| compound | symmetry | case | theory | remark | result |
|---|---|---|---|---|---|
| wurtz-kesterite copper zinc silicon sulfide | - | Co_Zn center | r2SCAN with HSE06 band edges | Its formation energy is below zero at every Fermi level, so either the crystal takes up this defect in bulk, or a competing phase that would limit it isn't listed | transition level above valence band (0/-1) 1.95 eV; transition level below conduction band (0/-1) 1.10 eV |
| MgB9N | R-3m | O on N's site | hybrid DFT (HSE06) | further charges may be stable | transition level above valence band (+1/0) 2.34 eV; transition level below conduction band (+1/0) 0.03 eV |
| melt-quenched amorphous O60Ga40 | - | Cl_O center, mean of the individual site values | hybrid DFT (HSE06) | this method failed its lab check; a learned potential made the glass; the carrier often lies away from the defect; often metastable | transition level above valence band (+1/-1) 3.88 eV; transition level below conduction band (+1/-1) -0.12 eV |
| Mg3Se2S | Cc | Mg vacancy, site 4a at 0.02 0.42 0.01 | r2SCAN+rVV10 with HSE06 band edges | further charges may be stable | transition level above valence band (+2/-1) 0.93 eV; transition level below conduction band (+2/-1) 2.92 eV; transition level above valence band (-1/-2) 2.38 eV; transition level below conduction band (-1/-2) 1.47 eV |
| rutile tin dioxide | P42/mnm, No. 136 | N_O–F_O | DFT (r2SCAN) | F_O–N_O(+6) can rearrange into a lower defect; F_O–N_O(+6) may not be converged; F_O–N_O(+5) may not be converged; the host may rearrange around F_O–N_O(+5); the host may rearrange around F_O–N_O(+6) | transition level above valence band (+6/+5) -0.84 eV |
| CdZn7Se8 | F-43m, No. 216 | F_Se center, Wyckoff position 16e at (0.87, 0.87, 0.87) | hybrid DFT (HSE06) | - | transition level above valence band (+1/-1) 1.94 eV; transition level below conduction band (+1/-1) 0.28 eV |
| NaCl-type magnesium selenide | - | Br_Se center | r2SCAN with HSE06 band edges | further charges may be stable | transition level above valence band (+1/0) 2.64 eV; transition level below conduction band (+1/0) 0.01 eV |
| cubic scandium oxide | Ia-3, No. 206 | V_Sc center | PBE0 | the host may rearrange around v_Sc(+1) | transition level above valence band (+1/0) 1.27 eV |
| RbGaCr2O8 | C2/m, No. 12 | V_Rb center | hybrid DFT (HSE06) | - | transition level above valence band (+2/+1) 0.42 eV; transition level below conduction band (+2/+1) 3.35 eV; transition level above valence band (+1/-1) 1.17 eV; transition level below conduction band (+1/-1) 2.60 eV |
| Pr2(HPO3)3·H2O | P21/c, No. 14 | O_i center | hybrid DFT (HSE06) | 4f levels left out | transition level above valence band (-1/-2) 3.98 eV; transition level below conduction band (-1/-2) 3.45 eV |
| CdIn2GeAs4 | I-42m, No. 121 | H_i center | hybrid DFT (HSE06) | - | transition level above valence band (+1/0) 0.47 eV; transition level below conduction band (+1/0) 0.00 eV |
| wurtzite aluminum nitride | - | Si_Al–S_N | hybrid DFT (HSE06) | - | transition level above valence band (+2/+1) 4.19 eV; transition level below conduction band (+2/+1) 1.41 eV; transition level above valence band (+1/0) 4.31 eV; transition level below conduction band (+1/0) 1.29 eV |
| diamond cubic Si | Fd-3m | P on Si's site next to Zn on Si's site | DFT (r2SCAN) | - | transition level above valence band (0/-1) 0.17 eV |
| calcium orthotellurate | P21/c, No. 14 | Te_Ca center, Wyckoff position 2a (0, 0, 0) | hybrid DFT (HSE06) | - | transition level above valence band (+4/+2) 1.66 eV; transition level below conduction band (+4/+2) 3.79 eV; transition level above valence band (+2/0) 3.56 eV; transition level below conduction band (+2/0) 1.90 eV; transition level above valence band (0/-2) 3.81 eV; transition level below conduction band (0/-2) 1.65 eV |
| Mg2TeSe | Cm, No. 8 | Te_i center | hybrid DFT (HSE06) | - | transition level above valence band (+2/0) 0.79 eV; transition level below conduction band (+2/0) 2.23 eV |
| scandium(III) selenide | Fddd, No. 70 | F_Se center, site multiplicity 32, Wyckoff letter h, frac. coords 0.12 0.37 0.21 | hybrid DFT (HSE06) | further charges may be stable | transition level above valence band (+1/0) 1.44 eV; transition level below conduction band (+1/0) 0.02 eV |
| ilmenite-type lithium niobate | R-3, No. 148 | N_O center | r2SCAN with HSE06 band edges | further charges may be stable | transition level above valence band (+3/-1) 2.37 eV; transition level below conduction band (+3/-1) 3.13 eV |
| β-dicalcium silicate | - | As_Si center | hybrid DFT (HSE06) | - | transition level above valence band (+1/-1) 3.91 eV; transition level below conduction band (+1/-1) 2.73 eV |
| brookite TiO2 | Pbca | interstitial Ti | hybrid DFT (HSE06) | - | transition level above valence band (+4/+3) 3.34 eV; transition level below conduction band (+4/+3) 0.53 eV; transition level below conduction band (+3/+2) 0.24 eV |
| BiTa7O19 | P-6c2 | Ni on Ta's site, site 2c at 1/3 2/3 0 | r2SCAN with HSE06 band edges | further charges may be stable | transition level above valence band (-1/-2) 1.38 eV; transition level below conduction band (-1/-2) 3.04 eV |
| HTeO3 | Pna21, No. 33 | N_O center, Wyckoff position 4a (0.23, 0.0, 0.68) | r2SCAN+rVV10 with HSE06 band edges | - | transition level above valence band (0/-1) 1.07 eV; transition level below conduction band (0/-1) 2.89 eV |
| wurtzite zinc sulfide | - | S_i center | r2SCAN with HSE06 band edges | - | transition level above valence band (+2/+1) 0.00 eV; transition level below conduction band (+2/+1) 3.44 eV; transition level above valence band (+1/0) 0.64 eV; transition level below conduction band (+1/0) 2.79 eV; transition level above valence band (0/-2) 3.12 eV; transition level below conduction band (0/-2) 0.31 eV |
| ZrSnF6 | P2/c, No. 13 | V_F center, 4g site at (0.11, 0.2, 0.03) | hybrid DFT (HSE06) | further charges may be stable | transition level above valence band (+1/-1) 4.04 eV; transition level below conduction band (+1/-1) 0.99 eV |
| monoclinic hafnium oxide | P21/c, No. 14 | Si_Hf–S_O | DFT (r2SCAN) | some electrons of S_O–Si_Hf(-2) may be the host's own; a level of S_O–Si_Hf may be missing | transition level above valence band (0/-2) 4.58 eV |
| TiAs2O7 | C2/c | Nb on Ti's site | hybrid DFT (HSE06) | - | transition level above valence band (+1/0) 3.92 eV; transition level below conduction band (+1/0) 0.66 eV; transition level above valence band (0/-1) 4.06 eV; transition level below conduction band (0/-1) 0.52 eV |
| α-gallium nitride | - | V_Ga–B_Ga | hybrid DFT (HSE06) | B_Ga–v_Ga can rearrange into a lower defect | transition level above valence band (+1/0) 0.75 eV; transition level below conduction band (+1/0) 2.45 eV; transition level above valence band (0/-1) 1.39 eV; transition level below conduction band (0/-1) 1.81 eV; transition level above valence band (-1/-2) 1.84 eV; transition level below conduction band (-1/-2) 1.35 eV |
| SrCaMgSbAs | Cmc21 | La on Sr's site | r2SCAN+rVV10 with HSE06 band edges | - | transition level above valence band (+1/0) 1.54 eV; transition level below conduction band (+1/0) 0.02 eV |
| AgAuO2 | P21/c | Cd on Ag's site | hybrid DFT (HSE06) | - | transition level above valence band (+1/0) 1.73 eV; transition level below conduction band (+1/0) 0.08 eV |
| ZnZrNb2O8 | P2 | Nb on Zr's site | r2SCAN with HSE06 band edges | - | transition level above valence band (+1/0) 3.79 eV; transition level above valence band (0/-1) 4.11 eV |
| C18H12Lu2O14 | P-1, No. 2 | V_O center, Wyckoff site 2i, x = 0.36, y = 0.55, z = 0.33 | hybrid DFT (HSE06) | - | transition level above valence band (+2/0) 1.88 eV; transition level below conduction band (+2/0) 2.45 eV |
| Zn3BeSe4 | I-42m, No. 121 | Se_Zn center, 4d site at (0, 0.5, 0.25) | r2SCAN with HSE06 band edges | further charges may be stable | transition level above valence band (-1/-2) 2.02 eV; transition level below conduction band (-1/-2) 0.96 eV |
| CaF2 | Fm-3m | La on Ca's site next to O on F's site | hybrid DFT (HSE06) | the host may rearrange around La_Ca–O_F(-2) | transition level above valence band (0/-2) 9.27 eV; transition level below conduction band (0/-2) 0.18 eV |